- Nb$_{5}$Pt (C2/m): r²SCAN D(E) averaged from about 0.2 eV below to about 0.2 eV above E$_{F}$ 0.755 states/eV per atom
- PbTe(100)/CrSi$_{2}$(10-10) interface: r2SCAN+rVV10 shortest interatomic distance across the interface 2.62 Å
- Zn$_{2}$SnSeS$_{3}$ (Cm): PET-MAD-S 1.6+D3(BJ) (machine-learned potential) enthalpy of formation -0.8 eV per atom
- BaPd$_{5}$Si$_{3}$ (Cmcm): r²SCAN spectral width of the indefinite-permittivity range 0.00 eV, ⟨ε$_{2}$^inter⟩ (800–2500 nm) 37
- EuPo (Fm-3m): r2SCAN+rVV10 B/G 1.46, longitudinal sound velocity 2.82 km/s, shear wave velocity 1.69 km/s, v$_{m}$ 1.87 km/s, Debye temperature T$_{D}$ 167 K, minimal lattice thermal conductivity (k$_{min}$) 0.31 W m-1 K-1
- LiBa3TcO6 (C2/c): r²SCAN shortest Tc–O bond length 1.95 Å, shortest Li–O bond length 2.16 Å, shortest Ba–O bond length 2.62 Å
- ScCu2YO4 (P-3m1): r²SCAN ρ 4.804 g/cm^3, average nearest-neighbor distance 1.911 Å, cell length a 3.381 Å, cell length c 11.35 Å, ⟨d$_{NN}$⟩ (Y site, 6-fold coordination) 2.240 Å
- C$_{6}$H$_{8}$Cl$_{2}$CuN$_{4}$ (P-1): HSE06 theoretical band gap 3.4 eV
- ordered SnSe$_{1.5}$S$_{0.5}$ (Pmn2$_{1}$): r2SCAN+rVV10 energy above the ground-state hull 7 meV/atom, cohesion energy 3.47 eV per atom, ρ 5.47 g/cm^3, formation energy E$_{f}$ calculated with spin–orbit coupling (SOC) -0.451 eV per atom
- Ta$_{2}$NbMo$_{8}$ (C2/m): r²SCAN plasma frequency 6.52 eV, root-mean-square Fermi velocity 7.38 ×10⁵ m/s, bulk resistivity × electron mean free path 9.14 ×10⁻¹⁶ Ω m², minimum unscreened plasma frequency 6.02 eV, largest intraband plasma frequency 6.85 eV, ρ$_{0λ}$ along the best axis 8.56 ×10⁻¹⁶ Ω m²
- Mg$_{3}$Cu$_{2}$ (P-3m1): r²SCAN ⟨ε$_{2}$^inter⟩ (800–2500 nm) 21
- BaGa$_{2}$As$_{2}$O$_{7}$ (R32), n-type carriers: HSE06 + spin-orbit coupling maximum PF/τ at room temperature 14 ×10¹⁰ W/(m K² s), maximum PF/τ at 600 K 23 ×10¹⁰ W/(m K² s), maximum PF/τ at 900 K 26 ×10¹⁰ W/(m K² s)